Sb2S2Se (space group R3m)
functional: r²SCAN+rVV10
effective mass of electrons: 0.26 m_e

Ba2FeScAsO3 (space group P4/nmm)
functional: r2SCAN
effective mass of electrons: 1.30 m_e

ZrBaO3 (space group I4/mcm), +6.75% shear strain between [100] and [001]
functional: PBEsol
effective mass of electrons: 0.52 m_e

TaCa3N3 (space group Cmcm)
functional: SG4
effective mass of electrons: 0.70 m_e

ZnMg2SeS2 (space group Cmc2_1)
functional: r2SCAN
effective mass of electrons: 0.24 m_e

HgLi2SiS2Se2 (space group Fmm2)
functional: TASK
effective mass of electrons: 0.27 m_e

Tl3Na2CsCl6 (space group C2/m)
functional: r²SCAN+rVV10
effective mass of electrons: 2.00 m_e

SnGeS4 (space group P222_1), 2 + 2 superlattice
functional: PBEsol
effective mass of electrons: 0.37 m_e

Mg2CaAs2O8 (space group R-3)
functional: r2SCAN
effective mass of electrons: 0.42 m_e

C14H10O10 (space group P-1)
functional: r²SCAN+rVV10
effective mass of electrons: 2.50 m_e

UCs2I4Cl2 (space group C2/m)
functional: r²SCAN+U
effective mass of electrons: 17.00 m_e

Mg3HgTe3Se (space group Pm)
functional: PBEsol
effective mass of electrons: 0.10 m_e

Rb4OI2 (space group I4/mmm)
functional: r²SCAN+rVV10
effective mass of electrons: 0.36 m_e

C6H6N4O2 (space group P-1), at 6 GPa
functional: LDA
effective mass of electrons: 2.03 m_e

CrLaO3 (space group Imma)
functional: r²SCAN+U
effective mass of electrons: 1.00 m_e

LaO2 (space group P-1)
functional: r2SCAN
effective mass of electrons: 9.40 m_e

In2GeI8 (space group C2/m)
functional: r²SCAN+rVV10
effective mass of electrons: 0.49 m_e

ErCaTlBr6 (space group P-31c)
functional: r²SCAN+rVV10
effective mass of electrons: 1.20 m_e

C6H6IAs (space group P21/m)
functional: r²SCAN+D3(BJ)
effective mass of electrons: 1.28 m_e

Ba2Fe3F10 (space group P21/c)
functional: r²SCAN+U
effective mass of electrons: 8.00 m_e

Li3P7 (space group P2_12_12_1)
functional: r2SCAN
effective mass of electrons: 1.50 m_e

V2GaYO8 (space group I-4)
functional: r²SCAN+D3(BJ)-ATM
effective mass of electrons: 3.53 m_e

TlCsGeO4 (space group P2_1/m)
functional: r2SCAN
effective mass of electrons: 0.45 m_e

BaTe4O9 (space group C2/c)
functional: r²SCAN, without spin-orbit coupling, over all directions
effective mass of electrons: 2.00 m_e

Ba2BrF3 (space group P-3m1)
functional: r2SCAN
effective mass of electrons: 0.50 m_e

Bi2CuInSe5 (space group Cmc21)
functional: r²SCAN+rVV10
effective mass of electrons: 0.20 m_e

YNaBr4 (space group P2/m)
functional: r²SCAN+rVV10
effective mass of electrons: 1.20 m_e

Ta2CaO6 (space group P4/mmm)
functional: SOGGA
remark: doubtful
effective mass of electrons: 0.40 m_e

BeMg3Se2Te2 (space group R3m)
functional: LDA+U
effective mass of electrons: 0.19 m_e

NpI2Cl3 (space group Imm2)
functional: r²SCAN+rVV10
effective mass of electrons: 10.00 m_e

C12H22O2 (space group P21)
functional: r²SCAN+rVV10
effective mass of electrons: 3.10 m_e

ScO2 (space group C2/m), +2.4% biaxial strain in the (001) plane, other dimensions held
functional: HSE06
remark: doubtful: the k-points may have missed a band edge, or a crossing of bands
effective mass of electrons: 1.40 m_e